Simulation summary

Calculations on Rb2NaYbBr6 (Fm-3m) with r2SCAN+rVV10 yield a calculated VBM–CBM gap of 0.3 eV.

With Boltzmann equation in r2SCAN+rVV10, we obtain for GeSbSe (Pnna) (temperature: 300) a direction-averaged lattice contribution to the thermal conductivity at 300 K from Boltzmann transport theory at the r2SCAN level of 1.91 W/m-K, a r2SCAN BTE phonon thermal conductivity κ_ph in the direction of poorest heat conduction at 300 K of 0.56 W/m-K, a ratio of maximum to minimum directional lattice thermal conductivity at 300 K from the Boltzmann transport equation with the r2SCAN functional of 4.77, a mean relative spectral width of the phonon modes at 300 K from Boltzmann transport theory at the r²SCAN level of 1.20 % and a relative coherence contribution to the lattice thermal conductivity at 300 K (BTE, r2SCAN) of 4.78 %.

Calculations on pyrochlore Ca2Ta2O7(100) on top of orthorhombic Bi2TeO6(010) with r2SCAN+rVV10 yield a work of separation (WoS) of 1.56 J m⁻², a closest atomic contact across the interface of 2.14 angstrom and an interface dipole (ID) of 0.96 eV.

Calculations on LaCu2Al3 (P6/mmm) with r²SCAN (remark: metallic, and in good metals electrons carry most of the heat) yield an electronic contribution to the thermal conductivity at 300 K (Wiedemann–Franz law) of 45 W/m-K, a ratio of bulk modulus to shear modulus of 1.52, a compressional wave velocity of 5.83 km s⁻¹, a v_t of 3.45 km s⁻¹, a mean acoustic wave velocity of 3.82 km s⁻¹, a Debye temperature (Θ_D) of 438 K and a κ_L,min of 1.0 W/m-K.

Calculations on Ca3Cu2Ni (Pnma, no. 62) with r²SCAN yield a D(E_F) of 0.54 per eV per atom.

With r2SCAN + spin-orbit coupling, we obtain for holes in CdSnF6 (R-3) a S (300 K, doping 1e+18 cm⁻³) of 832 uV/K, a S (300 K, doping 1e+19 cm⁻³) of 634 uV/K, a S (300 K, doping 1e+20 cm⁻³) of 436 uV/K and a S (300 K, doping 1e+21 cm⁻³) of 239 uV/K.

With r2SCAN+rVV10 shifted to the HSE06 gap, we obtain for Pu2Se6Tl2U (C2/m, no. 12) a calculated absorption onset energy minus bandgap of 0.08 eV, a photon energy at which the direct absorption coefficient reaches 10 μm⁻¹ of 2.16 eV, a direct absorption coefficient at 589 nm of 6.3 per μm and an ideal solar cell efficiency η (thickness L = 0.5 μm, direct absorption) of 22.6 %.

With PBEsol, we obtain for BBrCd2ClCsO3 (R3, no. 146) a lowest zone-centre optic mode frequency (negative when imaginary) of 23.89 1/cm, a direction-averaged optical dielectric constant of 2.668, an orientationally averaged refractive index in the long-wavelength limit of 1.633 and a birefringence (n_e − n_o) of 0.009.

Calculations on MnNiPdPt (Pmmm, no. 47) with r²SCAN yield a V_zz(Mn) of 1.26 ×10²¹ V/m², an asymmetry parameter of the electric field gradient at Mn of 0.74, an unsigned quadrupole coupling constant (QCC) of Mn of 10.0 MHz, a highest nuclear quadrupole resonance frequency of manganese of 2.77 MHz, a V_zz(Ni) of 2.48 ×10²¹ V/m² and an asymmetry parameter of the electric field gradient at Ni of 0.92.

With r²SCAN, we obtain for Ag2AlGaO4 (P-3m1, no. 164) a phonon cutoff frequency of 792 1/cm, an ω_LO,max at Γ of 792 1/cm, a phonon band centre of 356 1/cm, a Debye temperature from the mean phonon frequency of 683 K, a largest gap in the phonon spectrum of 0 1/cm and a zero-point vibrational energy (ZPVE) of 66.2 meV/atom.

With r²SCAN, we obtain for AlMg4Pt5 (P4/mmm, no. 123) a bare Drude plasma energy of 6.02 eV, a minimum unscreened plasma energy over polarizations of 5.96 eV, a ħω of the lowest plasmon of 17.87 eV, a negative of the ratio of the real to the imaginary part of the permittivity at 633 nm of 0.55, a fraction of incident sunlight absorbed by an opaque specimen of 32 % and a fraction of daylight transmitted by a 10-nm-thick film of 28 %.

Calculations on Ba5In4Te4S7 (Imm2) with r2SCAN and r2SCAN+rVV10 yield a largest linear electro-optic coefficient of 2.03 pm/V, a maximum n³r of 27.5 pm/V and a maximum electro-optic figure of merit n³r/ε (ε along the field) of 2.37 pm/V.

With r2SCAN+U, we obtain for CoHfMg30O32 (P4/mmm, no. 123) an average net Bader charge per Mg atom of 1.74 e, an average net Bader charge per Co atom of 0.68 e, an average net Bader charge per Hf atom of 2.08 e and an average net Bader charge per O atom of -1.72 e.

With HSE06, we obtain for Cs3O4V (Pmmn, no. 59) a calculated smallest valence-to-conduction band separation at the same k-point of 5.35 eV and a calculated band gap including spin-orbit coupling of 5.34 eV.

With r²SCAN, we obtain for Ca2LaZn9 (R-3m) a width of the photon-energy range with hyperbolic dispersion of 0.00 eV and a mean interband ε″ (800–2500 nm) of 51.

With r2SCAN+rVV10, we obtain for CdHg2S3 (Cc, no. 9) a bulk modulus B_0 of 62 GPa.

Calculations on IrSiTe (P21/c, no. 14) with HSEsol yield a calculated VBM–CBM gap of 1.6 eV.

Calculations on Ag2NiS6Ti2 (P-31m, no. 162) with r²SCAN yield an average net Bader charge per Ag atom of 0.53 e, an average net Bader charge per Ni atom of 0.87 e, an average net Bader charge per Ti atom of 1.86 e and an average net Bader charge per S atom of -0.94 e.

Calculations on a neutral vacant cobalt site in CoPtW2 (I4/mmm, no. 139) (36 atoms per supercell) with r²SCAN yield a mean outward displacement of first-shell atoms from the defect site of -0.005 angstrom and a largest displacement of a host atom of 0.045 angstrom.

Calculations on BaMg2O8P2 (R-3, no. 148) (temperature: 600 K) with r²SCAN yield a lattice thermal conductivity κ_L in the a direction of 3.3 W/m-K, a κ_lat (b axis) of 3.3 W/m-K and a c-axis lattice thermal conductivity of 1.4 W/m-K.

Calculations on Mn3Ni2O24P6W (P1, no. 1) with r2SCAN+U yield a magnetization M of 0.2 μB per atom.

Calculations on Al2B4Hf3 (R32, no. 155) (ε = +1.6% along [1-100], all other strain components zero) with PBEsol (remark: without LO-TO splitting) yield a maximum zone-center phonon frequency (no LO-TO splitting) of 736 1/cm.

With r²SCAN, we obtain for B2Ir3Tb (P6/mmm, no. 191) a λ_dip (reflectance) of 700 nm and a reflectance at the dip of 52 %.

With r²SCAN, we obtain for FeMnTi2 (P4/mmm, no. 123) a plasma energy ħω_p of 4.82 eV, a root-mean-square Fermi velocity of 4.32 ×10⁵ m/s, a product of resistivity and mean free path of 10.5 ×10⁻¹⁶ Ω m², a lowest plasma frequency ω_p of 4.77 eV, a largest principal plasma frequency of 4.94 eV and a resistivity × MFP along the best axis of 10.2 ×10⁻¹⁶ Ω m².